{"formula": "(103) La6Co13Sn surface", "sg": "I4/mcm", "case": "terminated by Co over Co, Co, Co, Co, La, Co, 2 Co, La, LaCo, Sn, LaCo, La, 2 Co, Co, La, Co, Co, Co, Co, Co, La and Co", "xc": "DFT (r2SCAN)", "work function [eV]": 3.35}
{"formula": "MgIr2Zn6", "case": "thin (11-20)-oriented layer, ~7 Å slab cut parallel to the {10-10} planes of the hexagonal parent structure", "xc": "DFT (PBEsol)", "work function [eV]": 4.19}
{"formula": "(100) Ir2CuO6 surface", "sg": "P4_2/mnm", "case": "thickness t = 6.7 Å", "xc": "HISS", "work function [eV]": 7.60}
{"formula": "(001) YbPd2Si2 surface", "sg": "I4/mmm", "case": "terminated by Si over 2 Pd", "xc": "DFT (r2SCAN)", "work function [eV]": 4.57}
{"formula": "BaCo2Ge2", "sg": "I4/mmm", "case": "(001) surface, ending in half a plane of Ba over Ge", "xc": "DFT (r2SCAN)", "work function [eV]": 1.32}
{"formula": "Y2Zn3Ge", "sg": "Fmmm", "case": "(111) surface, ending in 2 Zn over 2 Y", "xc": "DFT (r2SCAN)", "work function [eV]": 3.71}
{"formula": "(20-1) Y2MnCoSi2C surface", "sg": "Cm", "case": "terminated by Si over Mn", "xc": "DFT (r2SCAN)", "work function [eV]": 4.75}
{"formula": "(10-1) Y4Mg3Ru2 surface", "sg": "P2/m", "case": "terminated by half a layer of Mg over YMg", "xc": "DFT (r2SCAN)", "work function [eV]": 3.28}
{"formula": "Cu2ZnGeTe4", "sg": "I-4", "case": "(001) surface, ending in 2 Te over CuZn", "xc": "r2SCAN+rVV10", "work function [eV]": 5.48}
{"formula": "Fe7Al2", "sg": "P-3m1", "case": "(0001) surface, ending in half a plane of Fe over Al", "xc": "DFT (r2SCAN)", "work function [eV]": 4.14}
{"formula": "(211) Er5Mg24 surface", "sg": "I-43m", "case": "terminated by Er over 2 Mg", "xc": "DFT (r2SCAN)", "work function [eV]": 3.32}
{"formula": "RuPt", "sg": "R-3m", "case": "(0001) surface", "xc": "DFT (r2SCAN)", "work function [eV]": 5.29}
{"formula": "(10-10) C14 ErMg2 surface", "case": "terminated by half a layer of Mg over 2 Mg and Er2Mg", "xc": "DFT (r2SCAN)", "work function [eV]": 3.60}
{"formula": "ScSn2", "sg": "I41/amd", "case": "(116) surface", "xc": "DFT (r2SCAN)", "work function [eV]": 4.06}
{"formula": "(001) SmTiGe surface", "sg": "I4/mmm", "xc": "DFT (r2SCAN)", "work function [eV]": 2.66}
{"formula": "(100) CoPd3 surface", "sg": "I4/mmm", "case": "thickness t = 5.7 Å", "xc": "DFT (r2SCAN)", "work function [eV]": 4.79}
{"formula": "Ti3Rh2Pt", "sg": "Cmmm", "case": "(110) surface, ending in Ti over Rh, Ti and Pt", "xc": "DFT (r2SCAN)", "work function [eV]": 3.86}
{"formula": "(112) NaHgBi surface", "sg": "Pnma", "xc": "r2SCAN+rVV10", "work function [eV]": 3.90}
{"formula": "(001) MgZrSb surface", "sg": "I4/mmm", "xc": "DFT (r2SCAN)", "work function [eV]": 3.50}
{"formula": "(11-20) Fe6Al2B surface", "sg": "P-62m", "case": "terminated by Fe over 2 Fe and Al2B", "xc": "DFT (r2SCAN)", "work function [eV]": 4.57}
{"formula": "(110) Cu3Au-type Pt3In surface", "case": "terminated by PtIn over 2 Pt", "xc": "DFT (r2SCAN)", "work function [eV]": 4.57}
{"formula": "(100) dimolybdenum nitride surface", "sg": "Pbcn", "case": "terminated by half a layer of N over 2 Mo", "xc": "DFT (r2SCAN)", "work function [eV]": 5.01, "lab value": "Mo2N (phase not stated): work function 5.33 eV"}
{"formula": "(010) Sc2WBiO8 surface", "sg": "Cmmm", "case": "thickness t = 6.9 Å", "xc": "r2SCAN+rVV10", "work function [eV]": 6.12}
{"formula": "(20-1) Nb2PdSe6 surface", "sg": "C2/m", "xc": "r2SCAN+rVV10", "work function [eV]": 5.35}
{"formula": "(01-1) V9O17 surface", "sg": "P-1", "case": "terminated by O over VO (out of VO2) and O", "xc": "DFT (r2SCAN)", "work function [eV]": 4.80}
{"formula": "(210) TiVPd2Si2 surface", "sg": "P2_1/m", "xc": "DFT (r2SCAN)", "work function [eV]": 4.65}
{"formula": "(001) Nb3Ru surface", "sg": "Cmcm", "case": "thickness t = 4.5 Å", "xc": "DFT-LDA", "work function [eV]": 4.15}
{"formula": "(01-12) CuGeAsSe surface", "sg": "R3m", "case": "terminated by AsSe over CuGe", "xc": "DFT (r2SCAN)", "work function [eV]": 5.80}
{"formula": "TaIr", "sg": "Pmma", "case": "(100) surface, 13.7 Å film", "xc": "DFT (PBEsol)", "work function [eV]": 4.51}
{"formula": "(100) TaRh2Al surface", "sg": "I4/mmm", "case": "thickness t = 6.1 Å", "xc": "DFT-LDA", "work function [eV]": 4.85}
{"formula": "(100) Ta5Mo4 surface", "sg": "I4/mmm", "case": "thickness t = 9.6 Å", "xc": "DFT (PBEsol)", "work function [eV]": 4.14}
{"formula": "(001) niobium monoarsenide surface", "sg": "P4/nmm", "xc": "DFT (r2SCAN)", "work function [eV]": 4.33}